Calculated properties

r²SCAN run on Li3Sr3H7F2 (P4/mmm) finished: energy of formation = -1.30 eV per atom
r2SCAN+rVV10 run on CsYMgTe2S (Cmcm) finished: energy of formation = -1.64 eV per atom
r²SCAN run on Gd2Cl7 (P1) finished: energy of formation = -2.18 eV per atom
r²SCAN run on SrAgSi (P6_3/mmc) finished: energy of formation = -0.36 eV per atom
r2SCAN+rVV10 run on MgV4S5 (P-1) finished: energy of formation = -1.30 eV per atom
MACE-MPA-0 (machine-learned potential) run on Ni3Si (Pm-3m) finished: energy of formation = -0.44 eV per atom [experiment: formation enthalpy -35.5 kcal/mol (β', cubic)]
r2SCAN+rVV10 run on LiSrGe2 (Pnma) finished: energy of formation = -0.61 eV per atom
r²SCAN run on ZrNbC (R3m) finished: energy of formation = -0.63 eV per atom